Calculated properties

Ba2MgNbO6 in Fm-3m; DFT (r2SCAN); root-mean-square Fermi velocity: 1.99 10⁵ m/s; plasma frequency along a: 1.83 eV; plasma frequency along b: 1.83 eV; plasma frequency along c: 1.83 eV